First-principles data

r²SCAN run on AlNbO4 (P2/c) finished: average on-site force constant of Al = 269 N/m, average on-site force constant of Nb = 506 N/m, average on-site force constant of O = 254 N/m